Formula	Space group	System	Functional	Result
CaAlF5	Immm	-	r²SCAN	number of 3p electrons per aluminum atom in filled states 0.5; aluminum 3p band centre (filled states only, valence band top at zero) -3.16 eV; number of 2p electrons per fluorine atom in filled states 5.7; fluorine 2p band centre (filled states only, valence band top at zero) -1.73 eV
CsCl-type ZrCu	-	-	r²SCAN	magnetic moment at the Zr site 0.41 μ_B; magnetic moment at the Cu site 0.10 μ_B
YFe4Si2	Pnnm	-	r²SCAN	bulk modulus B 135 GPa
Ba5BiAsO2	Cm	-	SevenNet-0+D3(BJ) (machine-learned potential)	frequency of the lowest Γ-point optical mode (negative values denote imaginary frequencies) 41.74 cm⁻¹
tetragonal ReGaSi	P4/nmm	-	r²SCAN	calculated E_gap 0.33 eV
WV4	I4/m	-	PBEsol+DMFT	largest long-lived d-shell local moment in the paramagnetic state 0.279 μ_B; max. instantaneous d moment 1.888 μ_B; quasi-particle mass in units of the bare band mass 1.285
hexagonal Gd3Ni13B2	P6/mmm	-	r²SCAN	11 component of the elastic stiffness tensor in Voigt notation 267 GPa; 12 component of the elastic stiffness tensor in Voigt notation 111 GPa; 13 component of the elastic stiffness tensor in Voigt notation 110 GPa; 33 component of the elastic stiffness tensor in Voigt notation 312 GPa; 44 component of the elastic stiffness tensor in Voigt notation 75.1 GPa
monoclinic Ti5Ta2Mo5	C2/m	-	r²SCAN	absorption cross section per unit volume of a small sphere in water from 400 to 700 nm 12 μm²/μm³; absorption cross section per unit volume of a small sphere in water from 700 to 1350 nm 4.0 μm²/μm³
χ-WCo3	-	-	r²SCAN	EFG V_zz (W) -7.21 ×10²¹ V/m²; η_Q(W) 0.92; EFG V_zz (Co) 3.25 ×10²¹ V/m²; η_Q(Co) 0.69; abs(C_Q) for Co 33.0 MHz; max. NQR freq. (Co) 6.72 MHz
cubic Ni2GeS4	Fd-3m	-	r²SCAN	density of states N(E) averaged over approximately E_F ± 0.4 eV 0.699 states/eV per atom
monoclinic CaTiF5	C2/c	-	r2SCAN+U	root-mean-square displacement of Ca along one axis at 0 K 0.048 angstrom; root-mean-square displacement of Ti along one axis at 0 K 0.041 angstrom; root-mean-square displacement of F along one axis at 0 K 0.072 angstrom
NASICON-type calcium titanium phosphate	-	neutral vacant P site, P-rich	r²SCAN	unrelaxed defect formation energy 16.82 eV; change in total magnetic moment 1 μ_B